Calculated properties

1. GeO₂N (space group Pm): r²SCAN+rVV10 convex hull distance ΔE_hull 147 meV per atom, crystal binding energy relative to isolated atoms 4.93 eV atom⁻¹, ρ 3.48 g/cm^3
2. BiCuO₃ (space group Pnma): r²SCAN convex hull distance ΔE_hull 28 meV per atom, crystal binding energy relative to isolated atoms 3.90 eV atom⁻¹, ρ 7.38 g/cm^3, spin-orbit-corrected formation energy per atom -0.869 eV atom⁻¹
3. Li₈Sb₂Te (space group Immm): r²SCAN convex hull distance ΔE_hull 23 meV per atom, crystal binding energy relative to isolated atoms 2.66 eV atom⁻¹, ρ 3.35 g/cm^3, spin-orbit-corrected formation energy per atom -0.841 eV atom⁻¹
4. CeIrH₆ (space group R3̄m): r²SCAN convex hull distance ΔE_hull 0.0 meV per atom, crystal binding energy relative to isolated atoms 3.71 eV atom⁻¹, ρ 7.69 g/cm^3, spin-orbit-corrected formation energy per atom -0.572 eV atom⁻¹
5. KSrF3 (space group Pnma): r²SCAN convex hull distance ΔE_hull 63 meV per atom, crystal binding energy relative to isolated atoms 4.71 eV atom⁻¹, ρ 3.23 g/cm^3
6. K3Bi2ScTe6 (space group C2/m): r²SCAN+rVV10 convex hull distance ΔE_hull 3 meV per atom, crystal binding energy relative to isolated atoms 3.24 eV atom⁻¹, ρ 5.33 g/cm^3, spin-orbit-corrected formation energy per atom -0.931 eV atom⁻¹
7. RbAgNb₄P₂S₂₀ (space group P1): r²SCAN+rVV10 convex hull distance ΔE_hull 0.0 meV per atom, crystal binding energy relative to isolated atoms 4.33 eV atom⁻¹, ρ 3.30 g/cm^3
8. C13H17N3O (space group P21): r²SCAN+rVV10 convex hull distance ΔE_hull 177 meV per atom, crystal binding energy relative to isolated atoms 4.73 eV atom⁻¹, ρ 1.33 g/cm^3
9. β-Li₃AlF₆: r²SCAN convex hull distance ΔE_hull 0.0 meV per atom, crystal binding energy relative to isolated atoms 4.84 eV atom⁻¹, ρ 2.80 g/cm^3
10. Li₃Dy₂ErS₆ (space group C2/m): r²SCAN (remark: 4f levels left out) convex hull distance ΔE_hull 0.0 meV per atom, ρ 4.83 g/cm^3
11. RbLiCdO₂ (space group C2/m): r²SCAN convex hull distance ΔE_hull 0.0 meV per atom, crystal binding energy relative to isolated atoms 3.29 eV atom⁻¹, ρ 4.85 g/cm^3
12. CeTaV₂O₆ (space group R3): r²SCAN+U convex hull distance ΔE_hull 61 meV per atom, ρ 6.94 g/cm^3
13. TlGaCl₄ (space group P2₁/m): r²SCAN+rVV10 convex hull distance ΔE_hull 16 meV per atom, crystal binding energy relative to isolated atoms 3.16 eV atom⁻¹, ρ 3.77 g/cm^3, spin-orbit-corrected formation energy per atom -1.358 eV atom⁻¹
14. C₆H₂₀I₄N₂O₂Pb (space group P2₁/c): r²SCAN+rVV10 convex hull distance ΔE_hull 76 meV per atom, crystal binding energy relative to isolated atoms 3.76 eV atom⁻¹, ρ 3.28 g/cm^3, spin-orbit-corrected formation energy per atom -0.406 eV atom⁻¹
15. BaSrLaBiO₆ (space group P1̄): r²SCAN convex hull distance ΔE_hull 11 meV per atom, crystal binding energy relative to isolated atoms 5.30 eV atom⁻¹, ρ 6.73 g/cm^3, spin-orbit-corrected formation energy per atom -2.540 eV atom⁻¹
16. Tl₃LaCe₂Se₆ (space group C2/m): r²SCAN+rVV10 convex hull distance ΔE_hull 0.0 meV per atom, crystal binding energy relative to isolated atoms 4.62 eV atom⁻¹, ρ 6.67 g/cm^3, spin-orbit-corrected formation energy per atom -1.528 eV atom⁻¹
17. Rb3La3PaSe8 (space group R-3m): r²SCAN+rVV10 convex hull distance ΔE_hull 22 meV per atom, crystal binding energy relative to isolated atoms 4.90 eV atom⁻¹, ρ 4.81 g/cm^3, spin-orbit-corrected formation energy per atom -1.986 eV atom⁻¹
18. C₁₆H₁₃NO₅ (space group P1̄): r²SCAN+rVV10 convex hull distance ΔE_hull 344 meV per atom, crystal binding energy relative to isolated atoms 5.09 eV atom⁻¹, ρ 1.55 g/cm^3
19. Ra2H2Po (space group I4/mmm): r²SCAN+rVV10 convex hull distance ΔE_hull 0.0 meV per atom, crystal binding energy relative to isolated atoms 3.15 eV atom⁻¹, ρ 7.36 g/cm^3, spin-orbit-corrected formation energy per atom -1.021 eV atom⁻¹
20. Na₃Bi₂CrSe₆ (space group C2/m): r²SCAN+rVV10 convex hull distance ΔE_hull 37 meV per atom, crystal binding energy relative to isolated atoms 3.27 eV atom⁻¹, ρ 5.72 g/cm^3, spin-orbit-corrected formation energy per atom -0.852 eV atom⁻¹
21. UZr2F12 (space group C2/m): r²SCAN+U convex hull distance ΔE_hull 0.0 meV per atom, ρ 5.36 g/cm^3
22. C₁₁H₁₇NO (space group C2): r²SCAN+rVV10 convex hull distance ΔE_hull 135 meV per atom, crystal binding energy relative to isolated atoms 4.56 eV atom⁻¹, ρ 1.21 g/cm^3
23. YBi₃Cr₄O₁₂ (space group Pm): r²SCAN+U convex hull distance ΔE_hull 19 meV per atom, ρ 8.06 g/cm^3, spin-orbit-corrected formation energy per atom -2.118 eV atom⁻¹
24. SiTe (space group Cmc2₁): r²SCAN+rVV10 convex hull distance ΔE_hull 39 meV per atom, crystal binding energy relative to isolated atoms 3.68 eV atom⁻¹, ρ 4.51 g/cm^3, spin-orbit-corrected formation energy per atom -0.017 eV atom⁻¹